| Crystal | Space group | Theory | Result |
|---|---|---|---|
| inverse perovskite Sc3InN | - | DFT-PBEsol | conventional cell volume 86.35 Å³; number of formula units Z 1; volume per atom 17.27 Å³ |
| AlN (aluminum nitride) | - | MEAM (force field) | conventional cell volume 41.76 Å³; number of formula units Z 2 |
| intermetallic NbAg5 | P4/mmm, tetragonal | MACE-MPA-0 (machine-learned potential) | conventional cell volume 107.2 Å³; number of formula units Z 1 |
| potassium zirconium chloride KZrCl3 | P63/mmc, hexagonal | DFT-r2SCAN | conventional cell volume 263.9 Å³; number of atoms in the cell 10 |
| platinum copper germanide Pt11CuGe24 | P2/m, monoclinic | DFT-r2SCAN | conventional cell volume 634.0 Å³; number of formula units Z 1; volume per atom 17.61 Å³ |
| Cu3Au-type MnPd3 | - | PET-OMat-S (machine-learned potential) | conventional cell volume (4 atoms) 60.24 Å³ |
| intermetallic TiPtCuAu | I-4m2, tetragonal | DFT-r2SCAN | conventional cell volume (Z = 2) 119.4 Å³; volume per atom 14.93 Å³ |
| Ba2MgF6 | Cmce | DFT-r2SCAN | conventional cell volume (Z = 4) 533.2 Å³ |
| SrCa2Al2N4 | Cc | DFT-r2SCAN | conventional cell volume 500.0 Å³; number of atoms in the cell 36 |
| Pb2Sn2Se2STe | Pmmm, orthorhombic | r²SCAN+rVV10 | conventional cell volume (8 atoms) 227.5 Å³ |
| hafnium bismuth antimonide Hf4Bi3Sb5 | Fmm2, orthorhombic | DFT-PBEsol | conventional cell volume (48 atoms) 1177 Å³; volume per atom 24.53 Å³ |
| CaZr2TeO8 | Cmmm, orthorhombic | MS-B86bl | conventional cell volume (Z = 2) 315.9 Å³ |
| intermetallic Zr3Pt2Ni | P21/m, monoclinic | DFT-PBEsol | conventional cell volume 214.7 Å³; number of atoms in the cell 12 |
| zirconium molybdenum oxide Zr2MoO6 | P-1, triclinic | r²SCAN+U | conventional cell volume 102.2 Å³; number of atoms in the cell 9 |
| LiMgPtAl | F-43m | DFT-r2SCAN | conventional cell volume 238.1 Å³; number of atoms in the cell 16 |
| BaCdOTe | P63mc, hexagonal | HSEsol | conventional cell volume 218.5 Å³; number of atoms in the cell 8 |